[r2SCAN] Ag8SiSe6 (Pmn21, orthorhombic): CBM effective mass = 0.11 m0
[r²SCAN+U] Li4Co3MnO8 (P-1): CBM effective mass = 2.70 m0
[r2SCAN] NbAlLi4O6 (C2, monoclinic): CBM effective mass = 3.30 m0
[HISS] Ga2Cu2SeSTe2 (C2, monoclinic): CBM effective mass = 0.16 m0
[HSE06] CdMg2CaTe4 (I4/mmm, tetragonal): CBM effective mass = 0.21 m0
[GLLB-SC] Ga2Si2O7 (C2/m, monoclinic) (remark: doubtful: the differences between the cells may be largely numerical noise or rounding): CBM effective mass = 0.43 m0
[r²SCAN+SOC] CdFrCl3 (P63/mmc, hexagonal): CBM effective mass = 0.40 m0
[r²SCAN+U] MoFrF4 (P4/mbm, tetragonal): CBM effective mass = 1.00 m0